## Sr-Mg-Rh compound Sr3MgRh3 (space group Cmcm)
r2SCAN results
average Bader volume of Sr: 20.5 Å³
average Bader volume of Mg: 9.8 Å³
average Bader volume of Rh: 33.7 Å³

## strontium lanthanum bismuth nitride (Sr2La4Bi3N2) (space group I4/mmm)
r²SCAN+rVV10 results
average Bader volume of Sr: 21.8 Å³
average Bader volume of La: 23.4 Å³
average Bader volume of Bi: 53.0 Å³
average Bader volume of N: 18.9 Å³

## Cs3KTh2Se6 (space group C2/m)
r²SCAN+rVV10 results
average Bader volume of Cs: 39.5 Å³
average Bader volume of K: 21.6 Å³
average Bader volume of Th: 22.9 Å³
average Bader volume of Se: 41.1 Å³

## scandium zirconium tin carbide (ScZr3Sn2C2) (space group P3m1)
r2SCAN results
average Bader volume of Sc: 10.9 Å³
average Bader volume of Zr: 14.2 Å³
average Bader volume of Sn: 29.9 Å³
average Bader volume of C: 15.8 Å³